1. AgAuSe [#4], for T = 300 K: r2SCAN+rVV10 frequency below which heat is carried in 100 nm grains (50%) 30 cm-1, frequency below which heat is carried in 100 nm grains (90%) 151 cm-1
2. monoclinic LiYO2, for T = 300 K: DFT (r2SCAN) frequency below which heat is carried in 100 nm grains (50%) 92 cm-1, frequency below which heat is carried in 100 nm grains (90%) 269 cm-1
3. Ag2GaS3 [#9], for T = 300 K: DFT (r2SCAN) frequency below which heat is carried in 100 nm grains (50%) 29 cm-1, frequency below which heat is carried in 100 nm grains (90%) 87 cm-1
4. La6Sb4O12Te3 [Fd-3m], at 600 K: DFT (r2SCAN) frequency below which heat is carried in 100 nm grains (50%) 33 cm-1, frequency below which heat is carried in 100 nm grains (90%) 119 cm-1
5. CrZr3S8 [#166], for T = 600 K: r2SCAN+rVV10 frequency below which heat is carried in 100 nm grains (50%) 39 cm-1, frequency below which heat is carried in 100 nm grains (90%) 112 cm-1
6. Mn3CrO8 [#186], for T = 300 K: r2SCAN+U frequency below which heat is carried in 100 nm grains (50%) 116 cm-1, frequency below which heat is carried in 100 nm grains (90%) 255 cm-1
7. Ca2AlGeP [#11], for T = 600 K: DFT (r2SCAN) frequency below which heat is carried in 100 nm grains (50%) 72 cm-1, frequency below which heat is carried in 100 nm grains (90%) 201 cm-1
8. FeIn2PuO8 [Cmmm], at 300 K: r2SCAN+U frequency below which heat is carried in 100 nm grains (50%) 78 cm-1, frequency below which heat is carried in 100 nm grains (90%) 259 cm-1
9. Ca3Sn2S7 [P63], at 300 K: r2SCAN+rVV10 frequency below which heat is carried in 100 nm grains (50%) 45 cm-1, frequency below which heat is carried in 100 nm grains (90%) 112 cm-1
10. SrCo(SeO4)2 [#148], for T = 300 K: r2SCAN+U frequency below which heat is carried in 100 nm grains (50%) 64 cm-1, frequency below which heat is carried in 100 nm grains (90%) 246 cm-1
11. K3HoSi2O7 [#193], for T = 300 K: DFT (r2SCAN) frequency below which heat is carried in 100 nm grains (50%) 52 cm-1, frequency below which heat is carried in 100 nm grains (90%) 291 cm-1
12. AlSe [#12], for T = 300 K: r2SCAN+rVV10 frequency below which heat is carried in 100 nm grains (50%) 69 cm-1, frequency below which heat is carried in 100 nm grains (90%) 123 cm-1
13. MnTiO4 [#14], for T = 300 K: r2SCAN+U frequency below which heat is carried in 100 nm grains (50%) 162 cm-1, frequency below which heat is carried in 100 nm grains (90%) 317 cm-1
14. BiCrSnO6 [#102], for T = 300 K: r2SCAN+U frequency below which heat is carried in 100 nm grains (50%) 92 cm-1, frequency below which heat is carried in 100 nm grains (90%) 232 cm-1
15. In2CrVO6 [R3], at 300 K: r2SCAN+U frequency below which heat is carried in 100 nm grains (50%) 89 cm-1, frequency below which heat is carried in 100 nm grains (90%) 244 cm-1
16. Ba3Fe2WO9 [P-3m1], at 600 K: r2SCAN+U frequency below which heat is carried in 100 nm grains (50%) 75 cm-1, frequency below which heat is carried in 100 nm grains (90%) 323 cm-1
17. CoCrS3 [P21/m], at 600 K: DFT (r2SCAN) frequency below which heat is carried in 100 nm grains (50%) 96 cm-1, frequency below which heat is carried in 100 nm grains (90%) 198 cm-1
18. CaSnB2S6 [#148], for T = 600 K: DFT (r2SCAN) frequency below which heat is carried in 100 nm grains (50%) 51 cm-1, frequency below which heat is carried in 100 nm grains (90%) 176 cm-1
19. Cu2CdSnTe2Se2 [#42], for T = 300 K: r2SCAN+rVV10 frequency below which heat is carried in 100 nm grains (50%) 35 cm-1, frequency below which heat is carried in 100 nm grains (90%) 83 cm-1
20. BiAl(BO3)2 [#5], for T = 300 K: DFT (r2SCAN) frequency below which heat is carried in 100 nm grains (50%) 51 cm-1
21. K6MnTe4 [P63mc], at 300 K: r2SCAN+rVV10 frequency below which heat is carried in 100 nm grains (50%) 28 cm-1, frequency below which heat is carried in 100 nm grains (90%) 72 cm-1
22. Sr3MgSi2O8 [#15], for T = 600 K: DFT (r2SCAN) frequency below which heat is carried in 100 nm grains (50%) 92 cm-1, frequency below which heat is carried in 100 nm grains (90%) 412 cm-1
23. Fe3B7O13Cl [R3c], at 300 K: r2SCAN+U frequency below which heat is carried in 100 nm grains (50%) 91 cm-1, frequency below which heat is carried in 100 nm grains (90%) 332 cm-1
24. Cs4Pa3US12 [#229], for T = 600 K: r2SCAN+rVV10 frequency below which heat is carried in 100 nm grains (50%) 68 cm-1, frequency below which heat is carried in 100 nm grains (90%) 129 cm-1